We ran PET-OMat-S (machine-learned potential) on RhCo3 (space group Pm-3m) and found that its cell volume (4 atoms) is 47.49 Å³ and its volume per atom is 11.87 Å³.